- PbSi$_{3}$ (P$\bar{4}$m2): r²SCAN, with independent particles thin-film extinction coefficient (k) at λ = 193 nm 2.44, n$_{film}$(193 nm) 0.82, thickness giving an optical density (OD) of 3 at a wavelength of 193 nm 47 nm
- Mg$_{2}$Ge (P4/nmm): DFT (r2SCAN) absorption cross section per unit volume of a small sphere in water from 400 to 700 nm 7.4 μm²/μm³, absorption cross section per unit volume of a small sphere in water from 700 to 1350 nm 3.8 μm²/μm³
- LuRb$_{3}$Br$_{4}$Cl$_{2}$ (P$\bar{1}$): DFT (PBEsol) formation energy from the elements -2.02 eV/atom
- scheelite VScO$_{4}$, point defect H$_{i}$: r²SCAN with HSE06 band edges zero-phonon line for hole capture in charge state 0 2.78 eV, relaxation energy E$_{rel}$ (hole capture, initial charge 0) 0.85 eV, peak photon energy emitted if hole capture by the 0 charge state is radiative 1.94 eV, FWHM at 300 K of the luminescence from hole capture by a centre of charge 0 0.64 eV
- Cr$_{4}$BiRbO$_{14}$ (P2$_{1}$/c), point defect Pb$_{Bi}$: r²SCAN with HSE06 band edges emission bandwidth at 300 K for electron capture by a center of charge 0 0.60 eV
- C13H9NSe (P212121), at 2 GPa: DFT-LDA theoretical VBM–CBM gap 2.14 eV
- rhombohedral Al$_{2}$O$_{3}$(0001)/trigonal HfS$_{2}$(0001) interface: r²SCAN+rVV10 with HSE06 band edges valence-band edge of Al$_{2}$O$_{3}$ above that of HfS$_{2}$ -0.64 eV, conduction-band edge of Al$_{2}$O$_{3}$ above that of HfS$_{2}$ 5.71 eV
- SrAu2Al (Pnma): DFT (r2SCAN) g(E$_{F}$) 0.28 per eV per atom
- Ge$_{11}$Si$_{3}$Se$_{20}$S$_{8}$ (P222): HSEsol optical permittivity ε$_{opt}$ 3.64
- ordered CsSnBr$_{1.25}$Cl$_{1.75}$ (Pm): hybrid DFT (HSE06) theoretical VBM–CBM gap 3.61 eV
- PtCs$_{2}$F$_{6}$ (P$\bar{3}$m1), +1.5% [1$\bar{1}$00]/[11$\bar{2}$0] shear strain: B3LYP theoretical VBM–CBM gap 5.03 eV
- Ba2IrCuGa6 (R-3m): DFT (r2SCAN) zz component of the Ba electric-field-gradient tensor in its principal axis system -10.8 ×10²¹ V/m², (V$_{xx}$ − V$_{yy}$)/V$_{zz}$ at the Ba site 0.00, absolute value of the nuclear quadrupole coupling constant of barium 61.7 MHz, frequency of the uppermost Ba NQR line 30.9 MHz, zz component of the Cu electric-field-gradient tensor in its principal axis system 1.87 ×10²¹ V/m², (V$_{xx}$ − V$_{yy}$)/V$_{zz}$ at the Cu site 0.00
- gallium-oxygen glass (40 at.% Ga and 60 at.% O), point defect H$_{i}$, site average: hybrid DFT (HSE06) (remark: this method missed its lab check; a learned potential made the glass) vertical trap level above the valence band edge for q = -1 → 0 0.44 eV, vertical CTL (-1 → 0) depth from the CBM 3.31 eV
- Al$_{6}$Mg$_{5}$O$_{14}$ (P$\bar{1}$): DFT (r2SCAN) formation energy from the elements -3.17 eV/atom
- VLiF$_{6}$ (Fm$\bar{3}$m): DFT (r2SCAN) min. optical phonon freq. at Γ (imag. as negative) -40.38 cm^-1
- CaHf2SnS6 (P21/m): hybrid DFT (HSE06) theoretical VBM–CBM gap 1.63 eV